First-principles data

ScOBr (P4/nmm), (001) surface by r2SCAN+D4 → surface ionization potential (IP) 7.54 eV
CeSnOSe2 (P4/nmm) by hybrid DFT (HSE06) → maximum absolute site-projected moment within Ce spheres 0.76 μ_B
Pd7SnP2Te2 (I4/mmm) by DFT (r2SCAN) → spectral width of the hyperbolic regime 0.42 eV, mean ε2 over 800–2500 nm (interband only, no Drude term) 38
Ba1 Gd2 Se4 (Pnma, orthorhombic), for T = 300 K by r2SCAN+rVV10 → 3rd-order/2nd-order force ratio in percent for thermal displacements with classical statistics 19, four-phonon scattering as a percentage of all scattering of heat-carrying phonons 6, wave-like tunneling share of κL in percent 8